DFT results

Compound; Space group; Case; Functional; Remark; Result
La4Co2Ag; Cmcm; -; r²SCAN; -; "elastic constant (C44) 10.2 GPa; elastic constant (C55) 18.8 GPa; elastic constant (C66) 13.3 GPa"
Sr6AlFeO2; Fm-3m; -; N12; -; volume 26 Å³/atom
ZnGeAs₂(110) [I4̄2d]/ZnSiAs₂(110) [I4̄2d] junction; -; -; r2SCAN+rVV10; -; "work of separation 1.77 J/m²; shortest distance across 2.36 Å; interface dipole 0.00 eV"
lanthanum metaborate (LaB₃O₆); No. 15; boron self-interstitial; r2SCAN with HSE06 band edges; further charges may be stable; "transition level above valence band (+1/-1) 4.25 eV; transition level below conduction band (+1/-1) 3.15 eV; transition level above valence band (-1/-2) 5.87 eV; transition level below conduction band (-1/-2) 1.52 eV; transition level above valence band (-2/-3) 6.08 eV"
strontium arsenide (Sr₃As₂); No. 164; -; r2SCAN+rVV10 shifted to the HSE06 gap; -; "theoretical onset above band gap 0.52 eV; onset of direct absorption at 10 per μm 2.12 eV; direct absorption at 589 nm 8.9 per μm; efficiency of an ideal solar cell 0.5 μm thick by direct absorption 21.6 %"
Sn₃SeS₃; No. 11; electrons as charge carriers; r2SCAN+SOC; The undoped crystal's own electrons and holes change the coefficient by 10 μV/K or more up to 10¹⁹ per cm³ at 300 K, up to 10²⁰ at 600 K and up to 10²⁰ at 900 K, and the second set's often at heavier doping and lower temperature too. Those values, of which some even have their sign reversed, hang on the overlap, and on giving electrons and holes the same relaxation time. r2SCAN can close a real gap. HSE06 gives these bands a gap of 0.20 eV; highest power factor over relaxation time (with a coefficient of at least 100 microvolt per K, 300 K) 16 ×10¹⁰ W/(m K² s)
Ca₂AgAu₃Zn₄; No. 115; -; r²SCAN; -; resistivity times mean free path along worst axis 22.9 ×10⁻¹⁶ Ω m²
Cu₂Al₂SeS₃; No. 5; substitutional chromium on the copper site, in the growth that favours it most; r2SCAN with HSE06 band edges; -; formation energy with Fermi level in mid gap 1.12 eV